crystal	symmetry	theory	remark	result
Gd2CuPtAl8Ge4	C2/m, No. 12	GGA-PBEsol	another spin order may be lower	total spin moment per formula unit 14.07 μB
Ta2CoNiB2	Pmc2_1, No. 26	GGA-PBEsol	-	net moment per formula unit 0.00 μB
cobalt trifluoride	P1, No. 1	r2SCAN+U	-	total magnetic moment 0.00 μB/formula unit
RuIr2Zn	Cmcm, No. 63	GGA-PBE	-	magnetic moment 1.0 μB per formula unit
B2 OsAl	-	r²SCAN	-	total spin moment per formula unit 0.00 μB
TaNb7Mn16Sn8	I4mm, No. 107	r²SCAN	-	total magnetic moment per formula unit 43.8 μB
Heusler Rh2MnSn	Fm-3m	optB88-vdW	in its own antiferromagnetic order	magnetic moment per formula unit 0.00 μB
GdPt3B	P6/mmm, No. 191	PBE+U	another spin order may be lower	magnetic moment per formula unit 7.22 μB
MnFeB8	P2/m, No. 10	rev-vdW-DF2	-	net moment 0.45 μB/formula unit
TaVO5	Cc, No. 9	r²SCAN	-	total magnetic moment 0.00 μB/formula unit
HfCu2Zn	Fm-3m	r2SCAN+rVV10	-	total magnetic moment per formula unit 0.00 μB
TlLa2InO6	P2_1/c, No. 14	HSE	-	net magnetisation per formula unit 0.00 Bohr magnetons
I-copper tungsten selenide	-	rev-vdW-DF2	-	total spin moment 0.00 μB per formula unit
C-type iron(III) metaphosphate	-	r2SCAN+U	-	total magnetic moment per formula unit 0.00 μB
MnFe3PtNi	Pmm2, No. 25	HSE	another spin order may be lower	total moment μ_tot 13.92 μB per formula unit
Ni6PtSn	Fm-3m, No. 225	r²SCAN	-	net moment per formula unit 3.64 μB
YZr15Si16	Cm	r²SCAN	-	magnetic moment per formula unit 0.00 μB
CeIrAl4Si2	P4/mmm	rVV10	other calculations of this phase find no net moment	magnetic moment 0.51 μB per formula unit
magnesium oxide	Fm-3m, No. 225	r²SCAN	-	total spin moment 0.00 μB per formula unit
Fe2Zn2Ge	P-3m1, No. 164	GGA-PBEsol	another spin order may be lower	total spin moment 3.53 μB per formula unit
Ba2InTaO6	R-3m	r²SCAN	-	total magnetic moment 0.00 μB per formula unit
TaBeB	P-6m2, No. 187	GGA-PBE	-	total moment μ_tot 0.00 μB per formula unit
ThUAl6	P-6m2, No. 187	GGA-PBE	-	magnetic moment 0.00 μB/formula unit
H2Mn2O3	P-3m1, No. 164	MS-B86bl	not the ground state	total moment μ_tot 10.00 μB per formula unit
AlInMnNi	P4/mmm, No. 123	LDA	another spin order may be lower	total spin moment per formula unit 2.15 μB
Mg2Ti3Pd17Au6	R-3m, No. 166	r²SCAN	-	net moment 0.00 μB/formula unit
CuC4N2H4Cl2	C2/m, No. 12	rVV10	other calculations of this phase find no net moment	magnetic moment per formula unit 1.00 μB
Sc4B3Bi	P-1, No. 2	r²SCAN	the magnetic order is undecided	net magnetisation per formula unit 0.00 Bohr magnetons
RbSc7Ta2B16O2	P-6m2, No. 187	r2SCAN+rVV10	-	magnetic moment 0.00 μB/formula unit
SrRh2Ga2	Fddd, No. 70	GGA-PBEsol	-	total spin moment 0.00 μB per formula unit
CoNi	Pmma, No. 51	r²SCAN	-	magnetic moment per formula unit 2.6 μB
CaVMoO6	Cc, No. 9	r2SCAN+U	-	total moment μ_tot 1.00 μB per formula unit